With r2SCAN meta-GGA, we obtain for In2PdCa [Cmcm, no. 63] an a-axis resistivity at room temperature of 17 μΩ cm, an electrical resistivity along the b axis at room temperature of 22 μΩ cm and a resistivity parallel to c at room temperature of 12 μΩ cm.